Simulation summary

Q: What does DFT (r2SCAN) give for trigonal Fr<sub>3</sub>HI<sub>2</sub> (P-3m1, no. 164)?
A: The volume of the conventional unit cell (Z = 1) is 316.4 Å³.

Task: estimate the r²SCAN+rVV10 result for TiTaFeRh (F-43m).
Answer: cell volume 234.2 Å³ and number of formula units Z 4

Q: What does r²SCAN+rVV10 give for trigonal KTlPaI<sub>6</sub> (P-31c, no. 163)?
A: The unit cell volume (18 atoms) is 851.8 Å³.

Q: What does PET-MAD-S 1.6 (machine-learned potential) give for trigonal Na<sub>2</sub>CuBr<sub>3</sub> (P-3m1, no. 164)?
A: The volume of the conventional unit cell (6 atoms) is 140.9 Å³.

Task: estimate the r²SCANh result for monoclinic Eu<sub>2</sub>O<sub>2</sub>(SO<sub>4</sub>) (C2/c, no. 15).
Answer: volume of the conventional unit cell 443.9 Å³ and number of formula units Z 4

Task: estimate the DFT (r2SCAN) result for orthorhombic Ti<sub>3</sub>CBi (Cmcm, no. 63).
Answer: conventional cell volume 323.2 Å³ and number of formula units Z 4

Task: estimate the DFT (PBEsol) result for orthorhombic MgZn<sub>2</sub>O<sub>3</sub> (Pmn2<sub>1</sub>, no. 31).
Answer: unit cell volume 141.7 Å³ and number of formula units Z 2

Q: What does DFT (r2SCAN) give for orthorhombic HfMoTi<sub>2</sub>O<sub>8</sub> (Cmmm, no. 65)?
A: The cell volume V (Z = 2) is 268.1 Å³.

Task: estimate the B3LYP result for orthorhombic RbCuZrSe<sub>3</sub> (Cmcm, no. 63).
Answer: conventional cell volume (Z = 4) 652.6 Å³ and volume per atom 27.19 Å³

Task: estimate the r²SCAN+rVV10 result for CsFe2As2 (I4/mmm).
Answer: unit cell volume (10 atoms) 236.8 Å³

Task: estimate the GFN1-xTB (tight binding) result for Sn2Ge3 (R3m).
Answer: cell volume (hexagonal axes) 825.8 Å³ and number of formula units Z 6

Q: What does DFT (r2SCAN) give for tetragonal Tc<sub>5</sub>Si<sub>3</sub> (I4/mcm, no. 140)?
A: The volume of the conventional unit cell is 425.0 Å³ and the number of atoms in the cell is 32.

Task: estimate the DFT (LDA) result for monoclinic BiS<sub>2</sub> (C2/m, no. 12).
Answer: unit cell volume 548.9 Å³ and number of atoms in the cell 24

Q: What does DFT (r2SCAN) give for tetragonal HfNi<sub>2</sub>Al<sub>5</sub> (I4/mmm, no. 139)?
A: The volume of the conventional unit cell (Z = 2) is 228.5 Å³.

Q: What does DFT (r2SCAN) give for Na3VOS3 (Cmc21)?
A: The unit cell volume is 672.6 Å³, the number of atoms in the cell is 32 and the volume per atom is 21.02 Å³.

Q: What does DFT (PBEsol) give for Pt3IrSi2 (Cm) (remark: doubtful: it relaxed to a cell whose proportions differ from the given one's by over 8%)?
A: The unit cell volume is 179.8 Å³, the number of formula units Z is 2 and the volume per atom is 14.98 Å³.

Q: What does PET-MAD-S 1.6 (machine-learned potential) give for tetragonal Rb<sub>3</sub>AuI<sub>2</sub> (I4/mmm, no. 139)?
A: The volume of the unit cell is 574.1 Å³ and the number of atoms in the cell is 12.

Q: What does DFT (r2SCAN) give for triclinic Ag<sub>2</sub>ScGaSSe<sub>3</sub> (P1, no. 1)?
A: The volume of the unit cell is 202.5 Å³ and the number of formula units Z is 1.

Q: What does MACE-MPA-0 (machine-learned potential) give for Ce2TiAlO6 (P4/mmm, #123)?
A: The cell volume V (Z = 1) is 114.8 Å³.

Task: estimate the DFT (r2SCAN) result for tetragonal Bi<sub>14</sub>MoO<sub>24</sub> (I4/m, no. 87).
Answer: unit cell volume 1277 Å³, number of formula units Z 2 and volume per atom 16.37 Å³

Q: What does EAM (force field) give for tetragonal Mg<sub>5</sub>Zr<sub>4</sub> (I4/mmm, no. 139)?
A: The volume of the conventional unit cell (18 atoms) is 394.9 Å³.

Task: estimate the DFT (PBEsol) result for NaAcPb2Se4 (I-4m2, #119).
Answer: unit cell volume 461.8 Å³, number of atoms in the cell 16 and volume per atom 28.86 Å³

Q: What does DFT (r2SCAN) give for tetragonal Ag<sub>2</sub>CuSnS<sub>4</sub> (I-4, no. 82)?
A: The cell volume is 354.9 Å³ and the number of formula units Z is 2.

Q: What does DFT (PBEsol) give for trigonal PdPtCoTe<sub>6</sub> (P312, no. 149)?
A: The conventional cell volume is 209.7 Å³ and the number of formula units Z is 1.

Q: What does AM05 give for tetragonal BaAg<sub>3</sub>Ga (I4mm, no. 107)?
A: The volume of the unit cell (10 atoms) is 233.1 Å³ and the volume per atom is 23.31 Å³.

Task: estimate the DFT (r2SCAN) result for HfPt5Zn2 (I4/mmm).
Answer: volume of the conventional unit cell 242.6 Å³ and number of formula units Z 2

Task: estimate the hybrid DFT (HSE06) result for K2ZrTaO6 (Fm-3m).
Answer: unit-cell volume 543.7 Å³ and number of formula units Z 4

Task: estimate the hybrid DFT (HSE06) result for tetragonal Ta<sub>7</sub>Cr (I4/mmm, no. 139).
Answer: volume of the conventional unit cell (Z = 2) 276.6 Å³ and volume per atom 17.29 Å³

Task: estimate the PET-OMat-S+D3(BJ) (machine-learned potential) result for triclinic Zn<sub>4</sub>As<sub>3</sub>P<sub>5</sub> (P1, no. 1).
Answer: unit cell volume 250.4 Å³, number of formula units Z 1 and volume per atom 20.87 Å³

Task: estimate the AM05 result for schafarzikite (FeSb<sub>2</sub>O<sub>4</sub>).
Answer: unit-cell volume (Z = 4) 426.2 Å³

Task: estimate the DFT (r2SCAN) result for orthorhombic WMnFe (Imma, no. 74).
Answer: cell volume 153.5 Å³ and number of formula units Z 4

Q: What does DFT (PBE) give for Na2ZnSi2O6 (Fdd2)?
A: The volume of the conventional unit cell (88 atoms) is 1180 Å³.